DFT results

r2SCAN+U+rVV10 gives LiMnGe₂O₆ in Cmce an average volume per atom of 11 Å³ per atom.